First-principles data

Crystal & Space group & Method & Result \\
\hline
C2H7O8PSr & P21/c, no. 14 & r²SCAN+rVV10 & principal EFG component Vzz at the Sr site -3.33 ×10²¹ V/m²; Sr-site field-gradient asymmetry parameter 0.26; magnitude of the Sr quadrupole coupling constant 24.6 MHz; max. NQR freq. (Sr) 4.07 MHz; principal EFG component Vzz at the P site 3.66 ×10²¹ V/m²; P-site field-gradient asymmetry parameter 0.71 \\
YNiSb2 & P4/nmm & r2SCAN & principal EFG component Vzz at the Y site -1.99 ×10²¹ V/m²; Y-site field-gradient asymmetry parameter 0.00; principal EFG component Vzz at the Ni site 1.06 ×10²¹ V/m²; Ni-site field-gradient asymmetry parameter 0.00; magnitude of the Ni quadrupole coupling constant 4.14 MHz; max. NQR freq. (Ni) 2.07 MHz \\
Sc2MgCoC & P4/mmm, no. 123 & r2SCAN & principal EFG component Vzz at the Sc site -6.80 ×10²¹ V/m²; Sc-site field-gradient asymmetry parameter 0.52; magnitude of the Sc quadrupole coupling constant 36.2 MHz; max. NQR freq. (Sc) 7.53 MHz; principal EFG component Vzz at the Mg site -1.18 ×10²¹ V/m²; Mg-site field-gradient asymmetry parameter 0.00 \\
LaMn3Rh4O12 & Im-3, no. 204 & r²SCAN+U & principal EFG component Vzz at the La site 0.00 ×10²¹ V/m²; principal EFG component Vzz at the Mn site 11.5 ×10²¹ V/m²; Mn-site field-gradient asymmetry parameter 0.25; magnitude of the Mn quadrupole coupling constant 91.4 MHz; max. NQR freq. (Mn) 27.1 MHz; principal EFG component Vzz at the Rh site -4.10 ×10²¹ V/m² \\
Hf2Pd2In & P4/mbm & r2SCAN & principal EFG component Vzz at the Hf site 19.5 ×10²¹ V/m²; Hf-site field-gradient asymmetry parameter 0.47; magnitude of the Hf quadrupole coupling constant 1590 MHz; max. NQR freq. (Hf) 333 MHz; principal EFG component Vzz at the Pd site 7.52 ×10²¹ V/m²; Pd-site field-gradient asymmetry parameter 0.95 \\
K2LiInMo3O12 & P21, no. 4 & r2SCAN & principal EFG component Vzz at the Li site 0.082 ×10²¹ V/m²; Li-site field-gradient asymmetry parameter 0.77; magnitude of the Li quadrupole coupling constant 0.079 MHz; max. NQR freq. (Li) 0.043 MHz; principal EFG component Vzz at the In site 2.27 ×10²¹ V/m²; In-site field-gradient asymmetry parameter 0.69 \\
SrCu3Zn & Imma & r2SCAN & principal EFG component Vzz at the Sr site -2.65 ×10²¹ V/m²; Sr-site field-gradient asymmetry parameter 0.13; magnitude of the Sr quadrupole coupling constant 19.6 MHz; max. NQR freq. (Sr) 3.26 MHz; principal EFG component Vzz at the Zn site -7.42 ×10²¹ V/m²; Zn-site field-gradient asymmetry parameter 0.09 \\
Ba5H(BO3)3 & C2221 & r2SCAN & principal EFG component Vzz at the H site 0.074 ×10²¹ V/m²; H-site field-gradient asymmetry parameter 0.03; magnitude of the H quadrupole coupling constant 0.0051 MHz; max. NQR freq. (H) 0.0039 MHz \\